Calculated properties

Ba2Sc2Se5 [C2/c] was studied in PET-MAD, harmonic, at constant volume, on a structure that the potential relaxed and DFT didn't, where its constant-volume heat capacity CV at 298 K (MLIP, harmonic approximation) equals 215.1 J/(mol K).